Computed values

According to r²SCAN, NbInCaO5 (C2/c) has a unit cell volume (32 atoms) of 481.9 Å³.
According to GGA-PBEsol, IrSrBa2O6 (Fm-3m) (remark: not the ground state) has a cell volume V of 624.6 Å³ and a number of formula units Z of 4.
At the HSE level, NbAlO4 (P2/c) shows a conventional cell volume (12 atoms) of 119.6 Å³ and a volume per atom of 9.964 Å³.
According to r²SCAN, Nb2S3 (P63/mmc) has a unit cell volume (10 atoms) of 185.3 Å³.
At the r²SCAN level, Ti3MoCo2Si2Ge (Imm2) shows a cell volume of 493.1 Å³, a number of atoms in the cell of 36 and a volume per atom of 13.70 Å³.
According to HSE, Bi3Pt4La4Sb (Imm2) has a conventional cell volume (24 atoms) of 628.1 Å³.
At the PET-OMAD-S (machine-learned potential) level, SnPbPBr (P2/m) shows a volume of the unit cell of 219.4 Å³ and a number of atoms in the cell of 8.
According to GGA-PBEsol, Ca2Cu3AlSn4 (P-4m2) has a cell volume V of 211.6 Å³ and a number of formula units Z of 1.